Calculated properties

According to AM05, ordered Mg0.5Zn0.5Pt3 (Fm-3m) (under biaxial strain of -2.4% in the (111) plane, other dimensions fixed) has an electronic density of states near the Fermi level (within about 0.2 eV) of 0.829 states/eV per atom. At the r2SCAN meta-GGA level, Ca3La4 (101) (I4/mmm) (3.7 Å thick) (remark: doubtful: the cells may differ in a second way, such as a distortion that only some of them made, so their differences needn't come from the stated change) shows an electronic density of states near the Fermi level (within about 0.2 eV) of 1.413 states/eV per atom. At the PBEsol+SOC level, NiIr5 (P-6m2) (on the lattice of NiCu5) shows an electronic density of states near the Fermi level (within about 0.2 eV) of 0.956 states/eV per atom. According to DFT (PBEsol), Cr2MoVN4 (P3m1) (biaxial ε∥ = +2.4%, (0001) plane) has an electronic density of states near the Fermi level (within about 0.2 eV) of 0.565 states/eV per atom, a strain energy Es of 21.51 meV atom⁻¹ and a mean in-plane stress (negative in compression) of 16.19 GPa. At the DFT (PBEsol) level, Ti2TaC (P63/mmc) (10 GPa) shows an electronic density of states near the Fermi level (within about 0.2 eV) of 0.860 states/eV per atom. According to DFT-LDA, ordered In0.75Ga0.25 (Pm-3m) has an electronic density of states near the Fermi level (within about 0.2 eV) of 0.471 states/eV per atom and a mean Fermi velocity ⟨vF⟩ of 11.41 10⁵ m/s. According to BEEF-vdW, MnFe7 (I4/mmm) has an electronic density of states near the Fermi level (within about 0.2 eV) of 0.845 states/eV per atom, a spin polarization ratio near the Fermi energy of 38.02 % and a maximum site-projected spin moment of 2.320 Bohr magnetons. According to SCAN, MoNi2Al (P4/mmm) (+3% [110]/[001] shear strain) has an electronic density of states near the Fermi level (within about 0.2 eV) of 0.764 states/eV per atom and a mean Fermi velocity ⟨vF⟩ of 3.693 10⁵ m/s. According to HSE06 hybrid DFT, the (10-10) surface of Mg3Pd4Al2 (P-3m1) (11.3 Å film) has an electronic density of states near the Fermi level (within about 0.2 eV) of 0.285 states/eV per atom. At the HSE06 hybrid DFT level, BaSr2Cu (11-20) (R-3m) (6.5 Å thick) shows an electronic density of states near the Fermi level (within about 0.2 eV) of 1.128 states/eV per atom. At the r2SCAN meta-GGA level, BAl4PSb4 (R3m) shows an electronic density of states near the Fermi level (within about 0.2 eV) of 0.020 states/eV per atom. According to HSE06 hybrid DFT, ZrNbN (110) (P4/nmm) (9.3 Å thick) has an electronic density of states near the Fermi level (within about 0.2 eV) of 0.390 states/eV per atom. At the HSE06 hybrid DFT level, SrAuPtSi2 (I-4m2) (at the lattice parameters of SrAuCuSi2) shows an electronic density of states near the Fermi level (within about 0.2 eV) of 0.376 states/eV per atom. At the DFT (PBEsol) level, Ta2HfC2Si (I4mm) (on the lattice of Ta2NbC2Si) shows an electronic density of states near the Fermi level (within about 0.2 eV) of 0.356 states/eV per atom. At the HSE06 hybrid DFT level, TaPt (P4/nmm) shows an electronic density of states near the Fermi level (within about 0.2 eV) of 0.325 states/eV per atom and a mean Fermi velocity ⟨vF⟩ of 6.865 10⁵ m/s. According to HSE06 hybrid DFT, Zr4Ag (I4/mmm) has an electronic density of states near the Fermi level (within about 0.2 eV) of 0.757 states/eV per atom. According to WC, TaNbV2C3 (R3m) has an electronic density of states near the Fermi level (within about 0.2 eV) of 0.526 states/eV per atom. According to r2SCAN meta-GGA, SrLaPd2P2 (P-3m1) has an electronic density of states near the Fermi level (within about 0.2 eV) of 0.228 states/eV per atom. At the DFT (PBEsol) level, Sc2HfCu2 (P-3m1) shows an electronic density of states near the Fermi level (within about 0.2 eV) of 1.177 states/eV per atom, a VRH shear modulus G of 28.74 GPa, an E_VRH of 77.90 GPa, a single-crystal elastic constant C11 of 130.6 GPa, a single-crystal elastic constant C12 of 92.89 GPa and a single-crystal elastic constant C13 of 58.40 GPa. According to r2SCAN meta-GGA, Ni2InGa2 (P-3m1) has an electronic density of states near the Fermi level (within about 0.2 eV) of 0.300 states/eV per atom. According to DFT (PBEsol), ordered Si0.5Ge0.25Sn0.25 (P3m1) (biaxial ε∥ = -2%, (10-10) plane) has an electronic density of states near the Fermi level (within about 0.2 eV) of 0.149 states/eV per atom, a strain energy Es of 8.663 meV atom⁻¹ and a mean in-plane stress (negative in compression) of -2.978 GPa. According to WC, PbAgBi (P63mc) (at the lattice parameters of CdAgBi) has an electronic density of states near the Fermi level (within about 0.2 eV) of 0.356 states/eV per atom. At the r²SCAN+D3(BJ) level, Sn3S4Te2 (P3m1) (under biaxial strain of +2% in the (0001) plane, other dimensions fixed) shows an electronic density of states near the Fermi level (within about 0.2 eV) of 0.192 states/eV per atom, a strain energy Es of 7.597 meV atom⁻¹ and a mean in-plane stress (negative in compression) of 2.335 GPa. At the MS-PBEl level, Mg2NiAl (P63/mmc) (uniaxial [1-100] strain of -0.75%) shows an electronic density of states near the Fermi level (within about 0.2 eV) of 0.331 states/eV per atom.